Computed values

Co1 O4 S1 in Cmcm / r2SCAN+U / distance to the convex hull 0.0 meV atom⁻¹ / ρ_calc 3.84 g cm⁻³; vs experiment: density = 3.87 g/cm³ (low-temperature orthorhombic, NiSO4 type, powder, 298 K)